First-principles data

Task: estimate the HSE06 result for CaFe2O4-type BaHo2O4.
Answer: κph(300 K) along a from HSE06 Boltzmann transport calculations 4.22 W/(m·K), κL along b at 300 K (BTE, HSE06) 9.01 W/(m·K), lattice thermal conductivity along the c axis at 300 K (BTE, HSE06) 3.71 W/(m·K), Λ at κ_cum/κL = 0.5 (HSE06 phonon BTE, 300 K) 35.5 nm, average isotopically pure lattice thermal conductivity at 300 K (BTE, HSE06) 5.66 W/(m·K) and four-phonon scattering fraction for heat-carrying phonons at 300 K (BTE, HSE06) 5.3 %

Task: estimate the HSE06 result for MoTe2O7 (space group P21/c).
Answer: κph(300 K) along a from HSE06 Boltzmann transport calculations 1.26 W/(m·K), κL along b at 300 K (BTE, HSE06) 1.22 W/(m·K), lattice thermal conductivity along the c axis at 300 K (BTE, HSE06) 1.49 W/(m·K), Λ at κ_cum/κL = 0.5 (HSE06 phonon BTE, 300 K) 23.3 nm, average isotopically pure lattice thermal conductivity at 300 K (BTE, HSE06) 1.34 W/(m·K) and four-phonon scattering fraction for heat-carrying phonons at 300 K (BTE, HSE06) 13.3 %

Q: What does HSE06 give for MgCd7O8 (space group P3m1)?
A: The κph(300 K) along a from HSE06 Boltzmann transport calculations is 9.34 W/(m·K), the κL along b at 300 K (BTE, HSE06) is 9.34 W/(m·K), the lattice thermal conductivity along the c axis at 300 K (BTE, HSE06) is 11.71 W/(m·K), the Λ at κ_cum/κL = 0.5 (HSE06 phonon BTE, 300 K) is 74.4 nm, the average isotopically pure lattice thermal conductivity at 300 K (BTE, HSE06) is 10.53 W/(m·K) and the four-phonon scattering fraction for heat-carrying phonons at 300 K (BTE, HSE06) is 12.0 %.